DFT results

According to PBEsol, wolframite-type ScNbO4 (P2/c) has an average linear CTE at 300 K of 3.821 10⁻⁶/K, an average Grüneisen parameter at 300 K of 0.725, a Cp at 300 K of 113.34 J/(mol K) and an entropy (298.15 K) of 104.40 J/(mol K).

At the r2SCAN level, tetragonal Pt4SO3 (I-42m) shows an average linear CTE at 300 K of 4.655 10⁻⁶/K, an average Grüneisen parameter at 300 K of 1.055, a Cp at 300 K of 160.64 J/(mol K) and an entropy (298.15 K) of 190.72 J/(mol K).

At the PBEsol level, fluorite-type HgF2 shows an average linear CTE at 300 K of 21.56 10⁻⁶/K, an average Grüneisen parameter at 300 K of 2.469, a Cp at 300 K of 72.45 J/(mol K) and an entropy (298.15 K) of 100.26 J/(mol K).

According to PBEsol, monoclinic GaAl3O6 (Cm) has an average linear CTE at 300 K of 4.556 10⁻⁶/K, an average Grüneisen parameter at 300 K of 0.886, a Cp at 300 K of 169.0 J/(mol K) and an entropy (298.15 K) of 135.0 J/(mol K).

At the PET-OMAD-S (machine-learned potential) level, LaYV2O8 (I-4m2) shows an average linear CTE at 300 K of 2.818 10⁻⁶/K, an average Grüneisen parameter at 300 K of 0.416, a Cp at 300 K of 228.8 J/(mol K) and an entropy (298.15 K) of 254.3 J/(mol K).

According to PET-OMAD-S (machine-learned potential), BeCd3Te4 (Cm) has an average linear CTE at 300 K of 7.561 10⁻⁶/K, an average Grüneisen parameter at 300 K of 0.762, a Cp at 300 K of 190.56 J/(mol K) and an entropy (298.15 K) of 342.88 J/(mol K).

At the PBEsol level, rhombohedral AlBiO3 shows an average linear CTE at 300 K of 6.509 10⁻⁶/K, an average Grüneisen parameter at 300 K of 0.931, a Cp at 300 K of 96.50 J/(mol K) and an entropy (298.15 K) of 100.55 J/(mol K).

At the PET-OMAD-S (machine-learned potential) level, CsCl-type MgRh shows an average linear CTE at 300 K of 12.56 10⁻⁶/K, an average Grüneisen parameter at 300 K of 1.777, a Cp at 300 K of 46.36 J/(mol K) and an entropy (298.15 K) of 58.60 J/(mol K).

According to PBEsol, θ-Al2Cu (I4/mcm) has an average linear CTE at 300 K of 14.86 10⁻⁶/K, an average Grüneisen parameter at 300 K of 1.818, a Cp at 300 K of 70.92 J/(mol K) and an entropy (298.15 K) of 84.00 J/(mol K). As measured, it has a linear thermal expansion coefficient of 16.1 10⁻⁶/K and a heat capacity of 73.56 J/(mol K) (290 to 373 K, mean over 17-100 C).

According to r2SCAN, TiSiO4 (I41/amd) has an average linear CTE at 300 K of 4.203 10⁻⁶/K, an average Grüneisen parameter at 300 K of 1.105, a Cp at 300 K of 98.58 J/(mol K) and an entropy (298.15 K) of 79.92 J/(mol K).

According to PET-OMAD-S (machine-learned potential), strontiofluorite (SrF2) (initial structure: fluorite) has an average linear CTE at 300 K of 18.92 10⁻⁶/K, an average Grüneisen parameter at 300 K of 1.762, a Cp at 300 K of 70.20 J/(mol K) and an entropy (298.15 K) of 82.92 J/(mol K). In experiments on it, the linear thermal expansion coefficient is 17.5 10⁻⁶/K (270 K, interferometry), the Grüneisen parameter is 1.65 (high-temperature value, thermal expansion), the heat capacity is 69.9 J/(mol K) (295 K) and the standard entropy is 82.13 J/(mol K) (298 K).

At the r2SCAN level, hcp Ca shows an average linear CTE at 300 K of 17.87 10⁻⁶/K, an average Grüneisen parameter at 300 K of 0.985, a Cp at 300 K of 25.54 J/(mol K) and an entropy (298.15 K) of 42.64 J/(mol K). When Ca (Fm-3m) is measured, the Grüneisen parameter is 1.09 (298 K, heat capacity taken from Debye model, expansion and bulk modulus) and the standard entropy is 41.6 J/(mol K) (298.15 K). When Ca (fcc, Fm-3m) is measured, the linear thermal expansion coefficient is 22 10⁻⁶/K (298 K). When Ca (α, Fm-3m) is measured, the heat capacity is 6.26 cal/(mol K) (298.15 K).